## rhombohedral KBe$_2$(BO$_3$)F$_2$ (R-3c)
r2SCAN meta-GGA results
distance between the nearest boron and oxygen atoms: 1.37 Å
distance between the nearest beryllium and fluorine atoms: 1.52 Å
distance between the nearest potassium and fluorine atoms: 2.74 Å

## Cs2RbAlSb2 (Ibam)
r2SCAN+rVV10 results
energy above the hull (EAH): 0.0 meV atom⁻¹
E$_{coh}$: 2.55 eV per atom
D$_{calc}$: 4.11 g/cm³
formation energy E$_f$ calculated with spin–orbit coupling (SOC): -0.595 eV per atom

## hexagonal YTiGe$_3$ (P6$_3$/mmc)
r2SCAN meta-GGA results
ρλ along the worst axis: 32.1 ×10⁻¹⁶ Ω m²

## hexagonal LaVGe$_3$(10-11) slab (P6$_3$/mmc), terminated by a half layer of Ge, with V beneath
r2SCAN meta-GGA results
work function: 4.67 eV

## orthorhombic BaSrGaGe (Amm2)
r2SCAN meta-GGA results
size of the Sr NMR quadrupolar coupling C$_Q$: 23.8 MHz
Sr NQR frequency ν$_{NQR}$ (highest line): 3.89 MHz
main component V$_{zz}$ of the EFG tensor at Ga: -2.61 ×10²¹ V/m²
asymmetry parameter of the electric field gradient at Ga: 0.18
size of the Ga NMR quadrupolar coupling C$_Q$: 10.8 MHz
Ga NQR frequency ν$_{NQR}$ (highest line): 5.42 MHz

## CdHgZn2S4 (P-42m), +1.8% shear strain between [110] and [001]
HSE06 hybrid DFT results
lowest zone-centre optic mode frequency (negative when imaginary): 44.58 cm^-1

## Ag8SbP2 (C2/m)
DFT (PBEsol) results
average volume per atom: 18.0 Å^3/atom

## trigonal Ba$_3$Sb$_2$ (P-3m1)
r2SCAN+rVV10 results
elastic modulus c$_{11}$: 50.1 GPa
elastic modulus c$_{12}$: 26.0 GPa
elastic modulus c$_{13}$: 18.0 GPa
elastic modulus c$_{33}$: 40.4 GPa
elastic modulus c$_{44}$: 16.0 GPa
elastic modulus c$_{14}$: -3.2 GPa

## E-phase TiNiSi
r2SCAN meta-GGA results
modulus of rigidity (G): 115 GPa
elastic modulus (E): 286 GPa

## monoclinic Li$_2$B$_2$Se$_5$ (C2/c)
r2SCAN meta-GGA results
compression modulus: 46 GPa

## tetragonal YNi$_2$P$_2$ (I4/mmm)
r2SCAN meta-GGA results
imaginary part of the dielectric constant due to interband transitions at 3 eV: 12
imaginary part of the dielectric constant due to interband transitions at 5 eV: 7.4

## trigonal La$_2$Ni$_4$GaSi (P-3m1)
r2SCAN meta-GGA results
ρλ along the worst axis: 24.9 ×10⁻¹⁶ Ω m²